Simulation summary

Formula; Symmetry; Functional; Remark; Result
tetragonal YAg4Al8; I4/mmm, no. 139; r2SCAN; -; cell volume (26 atoms) 451.1 Å³
monoclinic TlV3O9; C2/c, no. 15; r2SCAN; -; unit cell volume (Z = 4) 902.2 Å³
tetragonal PdInSb; P42/mmc, no. 131; r2SCAN; -; "cell volume 136.5 Å³; number of atoms in the cell 6; volume per atom 22.75 Å³"
orthorhombic La2RhCuGe4; Amm2, no. 38; r2SCAN; -; "volume of the unit cell 326.7 Å³; number of atoms in the cell 16; volume per atom 20.42 Å³"
tetragonal manganese aluminum germanide; I4mm, no. 107; HISS; -; "unit cell volume 74.15 Å³; number of formula units Z 2"
tetragonal Ba2Zn2BiSbF2; P4mm, no. 99; r2SCAN+rVV10+SOC; -; "cell volume 192.8 Å³; number of formula units Z 1; volume per atom 24.09 Å³"
trigonal YGa4AlN6; P3m1, no. 156; PBEsol; -; "unit cell volume 146.3 Å³; number of atoms in the cell 12; volume per atom 12.19 Å³"
tetragonal lithium hexafluorogermanate; P42/mnm, no. 136; r2SCAN; -; "unit cell volume 182.0 Å³; number of atoms in the cell 18"
monoclinic LaBi2SbO6; P2/c, no. 13; r2SCAN; -; "unit-cell volume 364.4 Å³; number of formula units Z 2; volume per atom 18.22 Å³"
orthorhombic SnSi6C3Ge4; Imm2, no. 44; PBEsol; -; unit cell volume (28 atoms) 465.3 Å³
monoclinic Cs2CuAuS2; C2/m, no. 12; r2SCAN+rVV10; -; "unit-cell volume 374.6 Å³; number of atoms in the cell 12"
monoclinic Co2Ir; Cm, no. 8; r2SCAN; -; "unit cell volume 146.2 Å³; number of formula units Z 4"
Ba3SrCa2Mo2O12; P-4m2; HSE06; -; conventional cell volume (20 atoms) 289.8 Å³
tetragonal SrZnSi3; I4mm, no. 107; PBE; -; conventional cell volume (Z = 2) 196.4 Å³
Nb3VSn2; Amm2; r2SCAN; -; cell volume (Z = 2) 220.3 Å³
monoclinic cobalt diantimonide; -; PET-OMat-S (machine-learned potential); -; volume of the unit cell (Z = 4) 245.0 Å³
tetragonal LiCaAl3N4; I41/a, no. 88; r2SCAN+rVV10; -; "volume of the conventional unit cell 1583 Å³; number of atoms in the cell 144; volume per atom 10.99 Å³"
TaAu2; P6/mmm; LDA; -; unit-cell volume (Z = 1) 49.28 Å³
alpha-NSe; -; rev-vdW-DF2; -; "volume of the unit cell 594.4 Å³; number of formula units Z 16; volume per atom 18.58 Å³"
Sc2Ni6B; Fm-3m; PBEsol; -; "unit-cell volume 418.3 Å³; number of atoms in the cell 36"
rhombohedral ScInTe2; R-3m, no. 166; r2SCAN; -; "conventional cell volume (hexagonal axes, 12 atoms) 370.0 Å³; volume per atom 30.83 Å³"
MgSnN2; Pna21; r2SCAN; -; "unit cell volume 222.7 Å³; number of formula units Z 4"
cubic Li6BeMoO6F2; Fm-3m, no. 225; r2SCAN; -; volume of the unit cell (64 atoms) 488.3 Å³
orthorhombic VFeRhPt; Pmmm, no. 47; PBEsol; doubtful; "cell volume (Z = 1) 52.51 Å³; volume per atom 13.13 Å³"